DFT results

Task: estimate the DFT-PBE result for Hf2 Li1 (space group No. 139).
Answer: lowest optical phonon frequency at Γ (imaginary shown as negative) 126.3 1/cm

Q: What does SevenNet-l3i5+D3(BJ) (machine-learned potential) give for rhombohedral NaN₃?
A: The lowest optical phonon frequency at Γ (imaginary shown as negative) is 145.7 1/cm.

Q: What does DFT-PBE give for Ge2 Hf1 O6 Zr1 (space group No. 123)?
A: The lowest optical phonon frequency at Γ (imaginary shown as negative) is -228.1 1/cm.

Q: What does SevenNet-l3i5 (machine-learned potential) give for Ag1 As2 Cu1 Mn2 (space group No. 115)?
A: The lowest optical phonon frequency at Γ (imaginary shown as negative) is -46.03 1/cm.